Compound & Symmetry & Functional & Result \\
\hline
Sr3Co2O6 & R-3c & HSE06 & conventional cell volume (hexagonal axes) 829.0 Å³; number of formula units Z 6; volume per atom 12.56 Å³ \\
SnPtBaSi2 & #107 & PBEsol & conventional cell volume 216.5 Å³; number of atoms in the cell 10; volume per atom 21.65 Å³ \\
CrMgCuLiO4 & #10 & r2SCAN+U & conventional cell volume 145.3 Å³; number of atoms in the cell 16; volume per atom 9.080 Å³ \\
Al2ZrSi & #139 & PBE & conventional cell volume (8 atoms) 135.0 Å³ \\
TiTaSi4 & Amm2 & r2SCAN & conventional cell volume (12 atoms) 173.4 Å³; volume per atom 14.45 Å³ \\
IrTaO4 & #14 & MACE-MPA-0 (machine-learned potential) & conventional cell volume 127.3 Å³; number of atoms in the cell 12 \\
SnGe2O6 & #21 & PBE & conventional cell volume 338.0 Å³; number of formula units Z 2 \\
CsRb2NpF8 & I-4m2 & r2SCAN+U & conventional cell volume (Z = 2) 483.6 Å³ \\
RuPr3Cl3 & #62 & r2SCAN+rVV10 & conventional cell volume 710.4 Å³; number of formula units Z 4; volume per atom 25.37 Å³ \\
MoW & #65 & PBEsol & conventional cell volume 62.03 Å³; number of formula units Z 2 \\
C6H2I2N2O & #19 & r2SCAN+D3(BJ) & conventional cell volume 836.4 Å³; number of formula units Z 4; volume per atom 16.09 Å³ \\
PtCo8Nb3 & #156 & PET-OMat-S (machine-learned potential) & conventional cell volume (12 atoms) 151.4 Å³; volume per atom 12.62 Å³ \\
L12 Pd3La & - & MS2 & conventional cell volume (4 atoms) 72.00 Å³; volume per atom 18.00 Å³ \\
Sn2GeSe6 & C2/m & SevenNet-0+D3(BJ) (machine-learned potential) & conventional cell volume (18 atoms) 444.9 Å³ \\
Sc8As6Se & Fm-3m & r2SCAN & conventional cell volume (Z = 4) 1276 Å³; volume per atom 21.26 Å³ \\
ZnCdAt4 & P2221 & PBEsol & conventional cell volume 493.0 Å³; number of formula units Z 2 \\
Al2Ti2N & #164 & r2SCAN+D4 & conventional cell volume 67.85 Å³; number of formula units Z 1; volume per atom 13.57 Å³ \\
CrTa2B2 & #127 & r2SCAN & conventional cell volume (Z = 2) 112.8 Å³ \\
PtSnTiS6 & #156 & rVV10 & conventional cell volume (Z = 1) 188.6 Å³; volume per atom 20.96 Å³ \\
ordered Mg0.5Zn0.5Te & #31 & HSE06 & conventional cell volume (8 atoms) 250.1 Å³ \\
C54 TiSi2 & Fddd & PET-MAD-S 1.6 (machine-learned potential) & conventional cell volume (24 atoms) 332.5 Å³ \\
CdSe & #166 & PBEsol+D3 & conventional cell volume (hexagonal axes) 301.3 Å³; number of formula units Z 6 \\
In3Rh2Sb & #42 & r2SCAN & conventional cell volume (Z = 4) 476.4 Å³ \\
Ni2PtCo3 & #12 & EAM (force field) & conventional cell volume (12 atoms) 137.8 Å³ \\